diamond cubic Si (Fd-3m), B on Si's site next to Ge on Si's site | r2SCAN meta-GGA | lowest obtained energy ΔE_min at 3.85 Å defect spacing and charge -1, measured from the closest-pair configuration: -0.05 eV | lowest obtained energy ΔE_min at 4.52 Å defect spacing and charge -1, measured from the closest-pair configuration: -0.03 eV | lowest obtained energy ΔE_min at 5.45 Å defect spacing and charge -1, measured from the closest-pair configuration: -0.04 eV